Computed values

r2SCAN gives Ba3Sr3Ag2Au intermetallic (space group P-62m) a Ba-site V_zz of 3.84 ×10²¹ V/m², a Ba quadrupolar asymmetry parameter η_Q of 0.19, an abs(C_Q) for Ba of 21.9 MHz, a highest-frequency Ba NQR line of 11.0 MHz, a Sr-site V_zz of 1.96 ×10²¹ V/m² and a Sr quadrupolar asymmetry parameter η_Q of 0.67.
B1WC predicts that Cs2MoO2S2 (space group C2/c) (-2.4% biaxial strain in the (001) plane) has a calculated E_gap of 3.25 eV.
LDA predicts that WRu2Ir intermetallic (space group Cmcm) has a N(E) within ~0.4 eV of E_F of 0.661 states/eV per atom.
r2SCAN gives Au2InSn3 intermetallic (space group Ibam) an ω_p of 5.52 eV, a root mean square (RMS) electron velocity on the Fermi surface of 8.44 ×10⁵ m/s, a figure of merit ρ_0λ of 14.5 ×10⁻¹⁶ Ω m², a minimum unscreened plasma frequency of 5.25 eV, an ω_p,max of 5.68 eV and an electrical resistivity times electron mean free path (ρ·λ) for transport along the best axis of 13.7 ×10⁻¹⁶ Ω m².
PET-MAD-S 1.6 (machine-learned potential) predicts that BeZn3Se2STe (space group Cm) (remark: without LO-TO splitting) has a highest phonon wavenumber at q = 0 (without LO–TO splitting) of 466 cm⁻¹.
r2SCAN predicts that DyFe2B2 (space group I4/mmm) has a bulk modulus of 144 GPa.
r2SCAN predicts that lanthanum iridium gold germanide (La2Ir4AuGe3) (space group P-4m2) has a DOS(E_F) (with SOC) of 0.50 per eV per atom.
r2SCAN gives NbO(PO4) (space group Pna21) a calculated band gap of the nonpolar reference structure of 2.78 eV.